InMoHf2 in P4/mmm, no. 123, P = 4 GPa by HSE06 hybrid DFT (remark: without LO-TO splitting) => top zone-centre optical mode 213 1/cm